Calculated properties

Ta4N5(001) [I4/m] covered by Ti3InN(100) [Pm-3m] was studied in r2SCAN+rVV10, where its interfacial work of separation equals 4.52 J/m2, its closest atomic contact across the interface equals 1.99 Å and its work function of the film minus that of the substrate equals 0.921 eV.
Within r2SCAN+rVV10, I41/amd Mo2N(001) on P42/mnm RuO2(100) is found to have an interfacial work of separation of 3.56 J/m2, a closest atomic contact across the interface of 1.88 Å and a work function of the film minus that of the substrate of -2.06 eV.
ZnGeN2(010) [Pna21] covered by ScAl3N4(010) [Cm] [wurtzite (11-20)] was studied in r2SCAN+rVV10, where its interfacial work of separation equals 4.22 J/m2, its closest atomic contact across the interface equals 1.86 Å and its interfacial dipole shift equals -1.65 eV.
Co(0001) on top of LiNbO3(11−20) was studied in r2SCAN+rVV10 (remark: this method failed a lab check: a work of adhesion's change between two substrates), where its interfacial work of separation equals 1.27 J/m2, its effective work of adhesion min(W_sep, 2γ_metal) equals 1.27 J/m2 and its angle of contact equals 120 °.
I4/mmm TaNi2(001) on Fm-3m Pt(100) was studied in r2SCAN+rVV10, where its interfacial work of separation equals 5.12 J/m2, its closest atomic contact across the interface equals 2.38 Å and its work function of the film minus that of the substrate equals -0.60 eV.
Within r2SCAN+rVV10, K2Pt(111) [Fm-3m] covered by HfO2(100) [P42/nmc] is found to have an interfacial work of separation of 0.97 J/m2, a closest atomic contact across the interface of 2.49 Å and an interfacial dipole shift of 1.91 eV.
Zr5Al3C(0001) [P63/mcm] covered by Pt(111) [Fm-3m] was studied in r2SCAN+rVV10, where its interfacial work of separation equals 6.53 J/m2, its closest atomic contact across the interface equals 1.98 Å and its work function of the film minus that of the substrate equals 2.84 eV.
Within r2SCAN+rVV10, InGaO3(0001) [P63/mmc] covered by MoGe2(100) [Pnma] (remark: this method failed a lab check: work of separation) is found to have an interfacial work of separation of 1.66 J/m2.
Within r2SCAN+rVV10, 4H SiC(11-20) covered by In(001) [I4/mmm] (remark: this method failed a lab check: work of separation) is found to have an interfacial work of separation of 1.63 J/m2.
Within r2SCAN+rVV10, P-3m1 MgI2(0001) on R-3 ZnGeO3(0001) is found to have an interfacial work of separation of 0.329 J/m2, a closest atomic contact across the interface of 3.07 Å and an interfacial dipole shift of -0.540 eV.
AlAs(110) [F-43m] covered by SrZnF4(001) [I41/a] was studied in r2SCAN+rVV10, where its interfacial work of separation equals 1.25 J/m2, its closest atomic contact across the interface equals 1.75 Å and its interfacial dipole shift equals -1.28 eV.
WSe2(0001) [P63/mmc] covered by CdSnP2(101) [I-42d] was studied in r2SCAN+rVV10, where its interfacial work of separation equals 0.376 J/m2, its closest atomic contact across the interface equals 2.97 Å and its interfacial dipole shift equals 0.275 eV.
Within r2SCAN+rVV10, NaRhO2(10-14) [R-3m] covered by BaNiF6(11-20) [R-3m] is found to have an interfacial work of separation of 1.44 J/m2, a closest atomic contact across the interface of 2.01 Å and an interfacial dipole shift of 3.07 eV.
P63/mmc Re(0001) on P3121 AlAsO4(0001) was studied in r2SCAN+rVV10 (remark: this method failed a lab check: work of separation), where its interfacial work of separation equals 1.72 J/m2.
Within r2SCAN+rVV10, CuBSe2(103) [I-42d] covered by CuGaS2(103) [I-42d] is found to have an interfacial work of separation of 1.71 J/m2, a closest atomic contact across the interface of 1.93 Å and an interfacial dipole shift of 0.479 eV.
AlInP2(001) [P-4m2] [zincblende (100)] covered by MgF2(100) [P42/mnm] was studied in r2SCAN+rVV10, where its interfacial work of separation equals 0.237 J/m2, its closest atomic contact across the interface equals 2.45 Å and its interfacial dipole shift equals -0.261 eV.
Within r2SCAN+rVV10, Pcca BiGaO3(001) on Cmce Bi2TeO6(010) is found to have an interfacial work of separation of 1.53 J/m2, a closest atomic contact across the interface of 1.97 Å and an interfacial dipole shift of 0.334 eV.
Within r2SCAN+rVV10, Fe2O3(10-11) [R-3c] covered by LaPb3(100) [Pm-3m] (remark: this method failed a lab check: work of separation) is found to have an interfacial work of separation of 1.87 J/m2.
ZrO2(110) [Fm-3m] covered by B6O(01-12) [R-3m] was studied in r2SCAN+rVV10, where its interfacial work of separation equals 2.99 J/m2, its closest atomic contact across the interface equals 1.44 Å and its interfacial dipole shift equals 2.10 eV.
Within r2SCAN+rVV10, P63/mmc AgCoO2(10-10) on Pm-3m SrTiO3(110) is found to have an interfacial work of separation of 0.778 J/m2, a closest atomic contact across the interface of 2.05 Å and an interfacial dipole shift of 0.811 eV.
Within r2SCAN+rVV10, Cu(001) on top of BaSO4(001) (remark: this method failed a lab check: a work of adhesion's change between two substrates) is found to have an interfacial work of separation of 0.49 J/m2, an effective work of adhesion min(W_sep, 2γ_metal) of 0.49 J/m2 and an angle of contact of 139 °.
Within r2SCAN+rVV10, P63/mmc Hf3Al3C5(0001) on P-6m2 WC(10-10), fit 3 is found to have an interfacial work of separation of 3.99 J/m2, a closest atomic contact across the interface of 1.99 Å and a work function of the film minus that of the substrate of -2.59 eV.
Within r2SCAN+rVV10, C(0001) [P63/mmc] covered by TiSi2(010) [Cmcm] is found to have an interfacial work of separation of 0.805 J/m2, a closest atomic contact across the interface of 2.36 Å and a work function of the film minus that of the substrate of -0.335 eV.
ZrOS(110) [P213] covered by Na2S(110) [Fm-3m] was studied in r2SCAN+rVV10, where its interfacial work of separation equals 0.916 J/m2, its closest atomic contact across the interface equals 2.33 Å and its interfacial dipole shift equals -1.28 eV.